Simulation summary

## CdGeSe<sub>4</sub>Zn in I-4, tetragonal, carriers: holes, per-atom: 0.1
r2SCAN meta-GGA results
superconducting critical temperature T<sub>c</sub> at a hole concentration of 0.1 per atom in r2SCAN: 2.0 K
r2SCAN superconducting transition temperature from anisotropic theory with 0.1 holes per atom: 2.2 K
e-ph coupling parameter for 0.1 doped holes per atom using the r²SCAN functional: 0.60
Allen–Dynes log-average phonon frequency (0.1 holes/atom, r2SCAN): 8.9 meV

## hexagonal rubidium nickel trifluoride
r²SCAN+U shifted to the HSE06 gap results
refractive index n (λ → ∞): 1.53
electronic contribution to the dielectric constant: 2.35
refractive index at 589 nm: 1.54
zero-frequency electronic birefringence Δn(0): 0.005
birefringence value (Δn) at λ = 589 nm: 0.006
Abbe coefficient: 74

## Sr2Pd3Sb2As in Immm
r2SCAN meta-GGA results
L* value: 70
color coordinate a*: 1
b* (CIELAB color): 0.00
chroma C*: 1

## Li3RhH4 in Cmcm, electrons
HSE06 with spin–orbit coupling results
peak relaxation-time-normalized power factor at 300 K: 12 ×10¹⁰ W/(m K² s)
peak relaxation-time-normalized power factor at 600 K: 41 ×10¹⁰ W/(m K² s)
peak relaxation-time-normalized power factor at 900 K: 75 ×10¹⁰ W/(m K² s)

## vanadium oxymonochloride in Pmmn, orthorhombic
DFT (PBE) results
remark: in its own antiferromagnetic order
net magnetic moment μ: 0.0 μB per atom

## Br<sub>9</sub>Hf<sub>2</sub>Rb in P2/c, monoclinic
r²SCAN+rVV10 results
remark: without LO-TO splitting
top zone-centre optical mode: 244 cm^-1

## Mg2GeO4 in Fd-3m, F on O's site, in the growth that favours it most
r²SCAN with HSE06 band edges results
defect formation energy E^f for a mid-gap Fermi level: 0.53 eV

## Cu<sub>2</sub>Ge<sub>2</sub>Y(001) in I4/mmm, tetragonal, terminated by Y over Ge and, on the other side, terminated by Ge over 2 Cu
r2SCAN meta-GGA results
mean specific surface energy: 1.56 J m-2
average tensile surface stress (τ<sub>11</sub> + τ<sub>22</sub>)/2: -0.4 N/m

## AgBr<sub>5</sub>Na<sub>4</sub> in Immm, orthorhombic
r²SCAN+rVV10 results
hull distance: 6 meV atom⁻¹
cohesive energy: 3.03 eV atom⁻¹
calculated density: 3.96 g cm⁻³

## B<sub>4</sub>Co<sub>3</sub>Mn in Pm, monoclinic
r2SCAN meta-GGA results
volume: 8 A^3/atom

## rubidium hexafluorohafnate(IV) in P-3m1, trigonal
HSE06 hybrid DFT results
electronic contribution to the dielectric constant: 2.08
refr. index: 1.44
double refraction: 0.015
normal-incidence reflectivity from ε<sub>∞</sub>: 0.033
high-frequency polarizability α<sub>∞</sub>: 9.75 Å³ per formula unit

## Mn2PaO6 in I4/mmm
r²SCAN+U results
ε<sub>2</sub>^inter(0.5 eV): 0.59
ε<sub>2</sub>^inter(0.75 eV): 1.5
ε<sub>2</sub>^inter(1 eV): 0.73
ε<sub>2</sub>^inter(1.25 eV): 0.60
ε<sub>2</sub>^inter(1.5 eV): 0.72
ε<sub>2</sub>^inter(2 eV): 2.8

## CaF<sub>9</sub>Mg<sub>2</sub>Rb<sub>3</sub> in P-3m1, trigonal
r2SCAN meta-GGA results
number of electrons in occupied 4p states per Rb atom: 6.0
barycentre of the filled part of the Rb 4p band referenced to the valence band edge E<sub>v</sub>: -6.61 eV
number of electrons in occupied 2p states per F atom: 5.8
barycentre of the filled part of the F 2p band referenced to the valence band edge E<sub>v</sub>: -0.96 eV

## double perovskite GeLa<sub>2</sub>MgO<sub>6</sub>
DFT (PBEsol) results
formation energy: -3.0 eV atom⁻¹

## C<sub>6</sub>H<sub>4</sub>B<sub>2</sub>O<sub>4</sub> in Pbca, orthorhombic
r²SCAN+rVV10 results
electric field gradient (EFG) V<sub>zz</sub> at boron nuclei: 3.01 ×10²¹ V/m²
η<sub>Q</sub>(B): 0.73
magnitude of the B quadrupole coupling constant: 2.96 MHz
highest B NQR frequency: 1.60 MHz

## C<sub>4</sub>N<sub>3</sub>Zr<sub>8</sub> in C2/m, monoclinic
r2SCAN meta-GGA results
calculated bandgap energy: 0.0 eV